r2SCAN predicts that orthorhombic Sc6Ru5Sb in No. 71 has a wavelength of the reflectance dip of 480 nm and a reflectance at the local minimum of the reflection spectrum of 42 %.